When C4H14N2O7S2Zn [P-1] is calculated with r2SCAN+rVV10, the formation energy from the elements is -0.68 eV per atom.

We ran r2SCAN+rVV10 on monolayer InSe on Nb(100) (remark: the sheet didn't stay whole) and found that its W_ad (unrelaxed) is 4.71 J/m^2, its interfacial separation d_int is 1.64 Å, its contact work function is 3.62 eV and its E_vac(with sheet) − E_vac(without sheet) is 1.49 eV.